First-principles data

HSE06 gives ZnMoO4 [P-1, #2] a unit cell volume of 527.0 Å³, a number of formula units Z of 6 and a volume per atom of 14.64 Å³.
r2SCAN predicts that Al3RhO6 [R3] has a unit cell volume (hexagonal axes, 30 atoms) of 271.2 Å³.
PBE+D3(BJ) gives cubic CsPbF3 a cell volume (Z = 1) of 117.0 Å³ and a volume per atom of 23.40 Å³.
r2SCAN gives Tl4Al6SiO13 [I-4c2] a unit cell volume (96 atoms) of 1532 Å³ and a volume per atom of 15.96 Å³.
r2SCAN predicts that Tm2Au2Sn [P42/mnm, #136] has a unit-cell volume (Z = 4) of 445.6 Å³ and a volume per atom of 22.28 Å³.
HSE03 predicts that MgHgZn2S4 [P3m1, #156] has a unit cell volume of 177.1 Å³ and a number of formula units Z of 1.
r2SCAN gives CoRuAlSi [Pmmm] a conventional cell volume of 142.6 Å³, a number of atoms in the cell of 12 and a volume per atom of 11.88 Å³.
HSE06 gives NaBiNb2O7 [P212121, #19] a conventional cell volume (44 atoms) of 644.2 Å³.
PET-MAD-S 1.6 (machine-learned potential) gives PbHgSe2 [R-3m, #166] a volume of the conventional unit cell (hexagonal axes, 12 atoms) of 318.5 Å³.
PET-OMat-S (machine-learned potential) gives In2PAs [P-4m2, #115] a unit-cell volume of 112.1 Å³ and a number of formula units Z of 1.
AM05 gives BaSn3S4 [Cmmm, #65] a unit cell volume of 424.7 Å³ and a number of formula units Z of 2.
r2SCANh predicts that KTiCuAs2 [I-4m2, #119] has a unit-cell volume (10 atoms) of 228.9 Å³.
PBEsol gives Hf4MoWPb2 [P4/mmm] a cell volume of 159.8 Å³ and a number of formula units Z of 1.
r2SCAN gives CsRuO4(O2)Cl [P-1] a unit cell volume (18 atoms) of 452.9 Å³.
r2SCAN gives Hf3Zr2N4 [C2/m, #12] a volume of the conventional unit cell (Z = 2) of 236.0 Å³.
HSE06 predicts that ordered Cd0.2Zn0.8S [R3m, #160] has a volume of the conventional unit cell (hexagonal axes, 30 atoms) of 629.9 Å³.
PBE+D3(BJ) predicts that ordered GaTe0.5Se0.5 [P3m1, #156] has a cell volume (16 atoms) of 436.2 Å³ and a volume per atom of 27.26 Å³.
PET-OMAD-S+D3(BJ) (machine-learned potential) gives KNaZn2As2 [P-3m1, #164] a unit cell volume (6 atoms) of 131.6 Å³.
r2SCAN+D4 gives MgCdSeS [Cc, #9] a unit-cell volume of 406.3 Å³ and a number of atoms in the cell of 16.
r2SCAN+U gives Fr2MnTeO6 [P-6m2, #187] a conventional cell volume of 390.6 Å³ and a number of formula units Z of 2.
r2SCAN gives Mn2TiO6 [P42/mnm, #136] a unit cell volume of 172.6 Å³ and a number of atoms in the cell of 18.
r2SCAN gives TlAgF4 [I4/mcm] a unit cell volume of 340.6 Å³ and a number of formula units Z of 4.
PBE+U gives Gd2Fe15Pt2B3 [R-3m, #166] a conventional cell volume (hexagonal axes) of 844.1 Å³ and a number of formula units Z of 3.
PBEsol predicts that Li3Co4Ni3Ga8 [Cmmm, #65] has a cell volume (36 atoms) of 430.2 Å³.